Computed values

Ga2TeF4 [P2_1] was studied in r²SCAN+rVV10, where its volume per atom equals 16 Å3/atom.

C12H12BIN8Pb [P-1] was studied in r²SCAN+rVV10, where its volume per atom equals 12 Å3/atom.